First-principles data

r2SCAN gives triclinic Pb(SCN)Cl (P-1) a unit cell volume (Z = 2) of 229.7 Å³ and a volume per atom of 22.97 Å³.